Calculated properties

| crystal | symmetry | functional | unit-cell volume [Å³] | number of atoms in the cell | volume per atom [Å³] |
|---|---|---|---|---|---|
| HfTaAu | P4/nmm | r2SCAN | 113.2 | 6 | 18.86 |